Calculated properties

Q: What does DFT-r2SCAN give for TiGeO4 (space group I-4m2, tetragonal)?
A: The electron effective mass is 1.20 mₑ.

Task: estimate the DFT-r2SCAN result for Bi2RuZr3Sc3 (space group P-62m, hexagonal).
Answer: EFG tensor eigenvalue Vzz for Sc -1.72 ×10²¹ V/m², EFG asymmetry parameter η at the Sc site 0.25, absolute value of the nuclear quadrupole coupling constant of scandium 9.12 MHz, maximum scandium nuclear quadrupole resonance (NQR) frequency 1.94 MHz, EFG tensor eigenvalue Vzz for Zr 3.91 ×10²¹ V/m² and EFG asymmetry parameter η at the Zr site 0.78

Q: What does DFT-r2SCAN give for AlAuTm (space group Pnma, orthorhombic)?
A: The absorption cross section per unit volume of a small sphere in water from 400 to 700 nm is 21 μm²/μm³ and the absorption cross section per unit volume of a small sphere in water from 700 to 1350 nm is 5.7 μm²/μm³.

Task: estimate the DFT-r2SCAN result for SrCuMgP2O8 (space group P-1, triclinic).
Answer: shortest P–O distance 1.51 angstrom, shortest Cu–O distance 1.91 angstrom, shortest Mg–O distance 2.05 angstrom and shortest Sr–O distance 2.50 angstrom

Q: What does HSE06 + spin-orbit coupling give for holes in beta-Li2SO4 (remark: The holes are so heavy that they may hop rather than move in bands, which the calculation assumes)?
A: The thermoelectric power at 300 K and a carrier density of 1e+18 cm⁻³ is 818 μV/K, the thermoelectric power at 300 K and a carrier density of 1e+19 cm⁻³ is 620 μV/K, the thermoelectric power at 300 K and a carrier density of 1e+20 cm⁻³ is 421 μV/K and the thermoelectric power at 300 K and a carrier density of 1e+21 cm⁻³ is 224 μV/K.

Q: What does DFT-r2SCAN give for Zn2MoTi3 (space group Cmmm, orthorhombic)?
A: The formation energy per atom is -0.23 eV/atom.

Task: estimate the r2SCAN+D4 result for AlPt5I2 (space group I4/mmm, tetragonal).
Answer: magnetic moment 0.00 μ_B/atom

Q: What does DFT-r2SCAN give for the (010) surface plane of betaII-VLi3O4?
A: The E_vac − E_VBM is 6.54 eV.

Task: estimate the r2SCAN+rVV10 result for Al2Ca3Se6 (space group R3, rhombohedral).
Answer: calculated band gap Eg 2.09 eV

Task: estimate the DFT-r2SCAN result for Al2MgSiAs4 (space group I-4, tetragonal).
Answer: magnetic moment 0.00 μ_B/atom

Task: estimate the DFT-PBEsol result for the (0001) surface plane of HoOF (space group R-3m, rhombohedral) (6.3 Å slab).
Answer: mean nearest-neighbour distance 2.275 angstrom, extent of the slab's atomic coordinates along the surface normal 4.535 angstrom and minimum distance between any two atoms 2.254 angstrom

Task: estimate the DFT-r2SCAN result for Ru2BiLaO7 (space group Imma, orthorhombic).
Answer: free-carrier plasma frequency 1.18 eV, Fermi velocity vF (rms) 1.84 ×10⁵ m/s, resistivity–mean free path product (ρλ) 78.4 ×10⁻¹⁶ Ω m², smallest principal plasma frequency 1.03 eV, max. plasma freq. 1.26 eV and ρλ product along the best axis 66.3 ×10⁻¹⁶ Ω m²

Q: What does r2SCAN+U give for CrCa2F6 (space group P42/mnm, tetragonal)?
A: The electron effective mass is 4.40 mₑ.

Q: What does r2SCAN+rVV10 with HSE06 band edges give for I41md TaP(001) on Pnma Sr2Sn(100) (remark: this method failed a lab check: a barrier's change between two metals on one substrate)?
A: The electron injection barrier is -0.0885 eV and the hole injection barrier is 0.616 eV.

Q: What does r2SCAN+rVV10 with HSE06 band edges give for the cubic Nb3Ge(100)/orthorhombic MgSiN2(010) contact (remark: this method failed a lab check: a barrier's change between two metals on one substrate)?
A: The electron injection barrier is 2.52 eV and the hole injection barrier is 3.06 eV.

Task: estimate the DFT-r2SCAN result for IrCuF6 (space group P-1, triclinic).
Answer: magnetic moment 0.25 μ_B/atom